First-principles data

* Hf<sub>4</sub>AgC<sub>2</sub>S (P-6m2, hexagonal): BEEF-vdW volume of the unit cell (8 atoms) 128.2 Å³
* FePd2Ni (I4/mmm): BLYP volume of the conventional unit cell 114.6 Å³, number of atoms in the cell 8
* YNiSi (Pnma, orthorhombic): r²SCAN cell volume V 203.5 Å³, number of formula units Z 4
* Pt<sub>4</sub>SeS<sub>3</sub> (I-42m, tetragonal): r²SCAN cell volume V (16 atoms) 310.2 Å³
* BaLaSn (I4/mmm, tetragonal): r²SCAN unit cell volume (12 atoms) 484.9 Å³, volume per atom 40.41 Å³
* LiAlGe<sub>2</sub>Si<sub>5</sub>As<sub>2</sub> (C2/m, monoclinic): r²SCAN volume of the unit cell (44 atoms) 940.3 Å³, volume per atom 21.37 Å³
* La2IrSn4 (Amm2): PBEsol unit cell volume (Z = 2) 364.5 Å³
* Ti<sub>4</sub>MoIr<sub>3</sub> (I4/mmm, tetragonal): vdW-DF-cx volume of the conventional unit cell (Z = 2) 236.2 Å³
* CaFe<sub>2</sub>SiO<sub>6</sub> (C2, monoclinic): r²SCAN conventional cell volume 458.0 Å³, number of formula units Z 4
* OsAl2 (P6222): r²SCAN unit cell volume (9 atoms) 124.6 Å³, volume per atom 13.85 Å³
* GeSnS3Se (P3m1): PET-OMat-S+D3(BJ) (machine-learned potential) unit cell volume 131.8 Å³, number of atoms in the cell 6
* PdCuGe<sub>24</sub>Si<sub>32</sub>P<sub>6</sub> (P1, triclinic): r²SCAN cell volume 1327 Å³, number of atoms in the cell 64
* MgRhPdZn (F-43m): PBEsol unit-cell volume (16 atoms) 224.5 Å³
* SrAgIn (P-62m): HSE12s volume of the unit cell 251.9 Å³, number of atoms in the cell 9, volume per atom 27.99 Å³
* Ga<sub>5</sub>AlP<sub>3</sub>As<sub>3</sub> (Pmm2, orthorhombic): PET-OMat-S (machine-learned potential) volume of the conventional unit cell 267.0 Å³, number of atoms in the cell 12, volume per atom 22.25 Å³
* cubic SrF<sub>2</sub>: PBE cell volume (Z = 4) 201.5 Å³
* Pt2Si3 (P63/mmc): PBEsol unit cell volume 158.0 Å³, number of atoms in the cell 10
* Heusler Rh<sub>2</sub>MnSn: PBE cell volume (16 atoms) 248.3 Å³
* thiospinel CuV<sub>2</sub>S<sub>4</sub>: PBEsol unit cell volume 900.5 Å³, number of formula units Z 8
* WC-type ZrSe: PBEsol unit-cell volume (2 atoms) 38.91 Å³, volume per atom 19.46 Å³
* Sc<sub>3</sub>InN<sub>4</sub> (Pmmm, orthorhombic): MACE-MPA-0+D3(BJ) (machine-learned potential) unit cell volume (8 atoms) 91.99 Å³
* Sc<sub>2</sub>Ge<sub>2</sub>S<sub>5</sub> (P-3m1, trigonal): rev-vdW-DF2 unit cell volume (9 atoms) 186.0 Å³, volume per atom 20.67 Å³
* TaRh<sub>3</sub> (R-3m, rhombohedral): PBEsol unit-cell volume (hexagonal axes) 170.7 Å³, number of atoms in the cell 12
* RbOH·3H<sub>2</sub>O (Amm2, orthorhombic): r2SCAN+rVV10 unit cell volume (Z = 2) 231.6 Å³
* SrScPt2Ga4 (Amm2): PET-OMat-S (machine-learned potential) conventional cell volume 306.1 Å³, number of formula units Z 2
* Sr<sub>2</sub>Mg<sub>17</sub> (R-3m, rhombohedral): r²SCAN unit cell volume (hexagonal axes) 1468 Å³, number of atoms in the cell 57
* alpha-Zn<sub>3</sub>(PO<sub>4</sub>)<sub>2</sub> (C2/c, monoclinic): r²SCAN unit-cell volume 668.7 Å³, number of formula units Z 4, volume per atom 12.86 Å³
* Ti<sub>2</sub>Se (P6<sub>3</sub>/mmc, hexagonal): optB88-vdW unit cell volume 107.1 Å³, number of formula units Z 2, volume per atom 17.85 Å³
* Cd<sub>11</sub>Zn<sub>4</sub>NbTe<sub>16</sub> (Fmm2, orthorhombic): r2SCAN+rVV10 conventional cell volume (128 atoms) 4198 Å³, volume per atom 32.80 Å³
* Lu<sub>5</sub>In<sub>3</sub> (P6<sub>3</sub>/mcm, hexagonal): HSEsol cell volume 424.8 Å³, number of formula units Z 2, volume per atom 26.55 Å³
* CsLiCdSe<sub>2</sub> (I-4m2, tetragonal): PBEsol volume of the unit cell 274.3 Å³, number of formula units Z 2
* L12 SnPt<sub>3</sub> (Pm-3m, cubic): PET-OMAD-S (machine-learned potential) unit-cell volume 64.17 Å³, number of atoms in the cell 4